Simulation summary

Calculations on dilute B incorporated on the Si sublattice (B(Si)) in Ti₅Si (R32, no. 155) with r²SCAN yield a heat of solution at saturation of 1.96 eV and a change of volume of -7.4 Å³ per solute atom.